Compound & Space group & Method & Remark & Result \\
\hline
CaAl$_{4}$As$_{4}$Se & R3m & r²SCAN & doubtful & average electron effective mass 0.45 m₀ \\
AgSn$_{2}$SbSe$_{4}$ & P2/m & r2SCAN+rVV10 & - & stiffness coefficient c$_{46}$ 13.1 GPa \\